First-principles data

Crystal, Symmetry, Functional, Result
(NH₄)₆Sb₄(SO₄)₃F₁₂, "P3, #143", HSE06+D3, conventional cell volume (183 atoms) 1868 Å³
Gd₂MnAlO₆, "R3̄, #148", DFT-PBE, conventional cell volume (hexagonal axes) 334.3 Å³; number of atoms in the cell 30